DFT results

tetragonal LiUO2(AsO4)·4H2O (P4/n, tetragonal), p-type transport by r²SCAN + SOC (remark: The holes are so heavy that they may hop rather than move in bands, which the calculation assumes) => 300 K Seebeck coefficient when doped to 1e+18 carriers per cubic centimeter 733 μV K⁻¹, 300 K Seebeck coefficient when doped to 1e+19 carriers per cubic centimeter 534 μV K⁻¹, 300 K Seebeck coefficient when doped to 1e+20 carriers per cubic centimeter 336 μV K⁻¹, 300 K Seebeck coefficient when doped to 1e+21 carriers per cubic centimeter 137 μV K⁻¹
monoclinic TiZr2S3H3I3 (Cm, monoclinic), using the Zr2TiS3H3Br3 cell parameters by rVV10 => lowest optical phonon frequency at Γ (imaginary shown as negative) 109.2 cm^-1
4H-SiC (P63mc, hexagonal), complex formed by B incorporated on the C sublattice and interstitial O by r2SCAN meta-GGA => (1+/2+) level relative to the valence band maximum -0.19 eV, (1-/1+) level relative to the valence band maximum 1.43 eV
triclinic Ti2Cr2O7 (P-1, triclinic) by HSEsol (remark: without LO-TO splitting) => ω_max(Γ) 839 cm^-1
tetragonal Np2SbO2 (I4/mmm, tetragonal) by r²SCAN+rVV10 => cell volume per atom 20.0 A^3/atom
monoclinic Au8MnMg2 (C2/m, monoclinic) by r2SCAN meta-GGA => μ_0M 0.28 T, spin polarization ratio at the Fermi level 2 %
hexagonal Al5W (P6322, hexagonal), p-type transport by r²SCAN + SOC (remark: The undoped crystal's own electrons and holes change the coefficient by 10 μV/K or more up to 10²¹ per cm³ at 300 K, up to 10²¹ at 600 K and up to 10²¹ at 900 K, and the second set's often at heavier doping and lower temperature too. Those values, of which some even have their sign reversed, hang on the overlap, and on giving electrons and holes the same relaxation time. HSE06 gives these bands no gap) => 600 K Seebeck coefficient when doped to 1e+18 carriers per cubic centimeter -3 μV K⁻¹, 600 K Seebeck coefficient when doped to 1e+19 carriers per cubic centimeter -3 μV K⁻¹, 600 K Seebeck coefficient when doped to 1e+20 carriers per cubic centimeter -3 μV K⁻¹
Rb2Li2SiO4 (P-1) by r2SCAN meta-GGA => crystal density 3.60 g/cm³, E_compound − E_competing phases -18 meV atom⁻¹, E_coh per atom 4.69 eV per atom
hexagonal CrC2 (P6/mmm, hexagonal), using the CrB2 cell parameters by LDA (VWN) => magnetization M 0.59 μB/atom
orthorhombic GaPdLu (Pnma, orthorhombic) by r2SCAN meta-GGA => DOS at the Fermi level 0.50 per eV per atom
monoclinic Ni6Fe5Mn(100) surface (C2/m, monoclinic), 6.1 Å thick by GGA-PBEsol => γ_surf 2.55 J m-2
orthorhombic Ba2SiO4 by r2SCAN meta-GGA => shear modulus μ 38 GPa, modulus of elasticity 98 GPa
orthorhombic SnCa2O4 (Pbam, orthorhombic), p-type transport by r²SCAN + SOC => 600 K Seebeck coefficient when doped to 1e+18 carriers per cubic centimeter 855 μV K⁻¹, 600 K Seebeck coefficient when doped to 1e+19 carriers per cubic centimeter 656 μV K⁻¹, 600 K Seebeck coefficient when doped to 1e+20 carriers per cubic centimeter 458 μV K⁻¹, 600 K Seebeck coefficient when doped to 1e+21 carriers per cubic centimeter 262 μV K⁻¹
tetragonal GaHg2AgS4 (I-42m, tetragonal), Hg vacancy by r²SCAN with HSE06 band edges (remark: further charges may be stable) => (2+/4+) level relative to the valence band maximum 0.10 eV, (2+/4+) level's depth below the conduction band minimum 1.09 eV, (1-/2+) level relative to the valence band maximum 0.47 eV, (1-/2+) level's depth below the conduction band minimum 0.72 eV, (2-/1-) level relative to the valence band maximum 0.50 eV, (2-/1-) level's depth below the conduction band minimum 0.69 eV
P2Sb2S3 (R-3m) by HSE06+D3(BJ) => lowest optical phonon frequency at Γ (imaginary shown as negative) -142.0 cm^-1
Ba2Pt6SnSb (C2/m) by r2SCAN meta-GGA => CIELAB lightness L* 79, a* 0.00, b* 2, C* 2
trigonal Ta2C(10-10) deposited on tetragonal TeO2(101) by r²SCAN+rVV10 (remark: this method failed a lab check: work of separation) => work of separation 4.77 J m-2
PbFCl-type SmOCl by r2SCAN meta-GGA => Δa/a (%) per 1% ΔV/V 0.22, percent change in lattice parameter c per 1% change in volume 0.56
monoclinic SbSe2 (Cm, monoclinic) by r²SCAN+rVV10 => E_f -0.16 eV per atom
tetragonal SrLi2GeS4 (I-42m, tetragonal), La incorporated on the Sr sublattice by r²SCAN with HSE06 band edges (remark: further charges may be stable) => unpaired electron number in the q = +1 state 0.00, unpaired electron number in the q = 0 state 1
tetragonal GaNiAu2 (I4/mmm, tetragonal) by r2SCAN meta-GGA => computed bandgap 0.00 eV
triclinic TlGeBrF6 (P1, triclinic) by r²SCAN shifted to the HSE06 gap => static refractive index n(0) 1.85, electronic contribution to the dielectric constant 3.43, RI at 589 nm 1.99, birefringence in the long-wavelength limit 0.481, birefringence Δn at 589 nm 0.636, energy at which direct absorption first reaches 1 per micrometre 2.39 eV
monoclinic AgRh5Ba12 (C2/m, monoclinic) by r²SCAN+rVV10 => Fermi-level DOS projected onto Ba 5d orbitals (per eV per Ba atom) 0.68, Fermi-level DOS projected onto Rh 4d orbitals (per eV per Rh atom) 0.15, Fermi-level DOS projected onto Ag 4d orbitals (per eV per Ag atom) 0.011
orthorhombic In3As2Sb (Cmc21, orthorhombic) by r2SCAN meta-GGA (remark: without LO-TO splitting) => ω_max(Γ) 216 cm^-1